Computed values

compound, space group, theory, S_vib(50 K) [J/(mol K)], S_vib(100 K) [J/(mol K)], S_vib(200 K) [J/(mol K)], S_vib(298 K) [J/(mol K)], S_vib(600 K) [J/(mol K)], S_vib(1000 K) [J/(mol K)]
orthorhombic Te2SO7, Pmn2_1, r2SCAN+rVV10, 22, 65, 142, 205, 346, 464
PbCl2-type barium bromide chloride (BaBrCl), Pnma, r2SCAN+rVV10, 25.8, 61.2, 107.7, 136.5, 188.4, 226.5